First-principles data

At the r2SCAN+U level, monoclinic K7Ba5Cu7O12 (#12) shows a calculated band gap of 2.19 eV.
At the r2SCAN+rVV10 with HSE06 band edges level, Li_{Hg} in cubic ordered Mg0.25Hg0.75Se (#215) (at the defect's most favorable μ limit) shows a formation energy at the VBM for charge state +1 of 0.84 eV, a formation energy at the VBM for charge state 0 of 0.81 eV and a formation energy at the VBM for charge state -1 of 0.83 eV.